DFT results

compound & symmetry & theory & field gradient Vzz (Al) [×10²¹ V/m²] & field gradient's asymmetry (Al) & quadrupole coupling size (Al) [MHz] & highest NQR line (Al) [MHz] \\
\hline
Hf2Al & P63/mmc, no. 194 & r²SCAN & 0.70 & 0.00 & 2.46 & 0.739 \\